Simulation summary

## monoclinic C₄Se₆ (P2₁/c, no. 14)
HSE06+D3(BJ) results
remark: doubtful: it includes the strain energy of another functional's geometry
enthalpy of formation: 0.6 eV per atom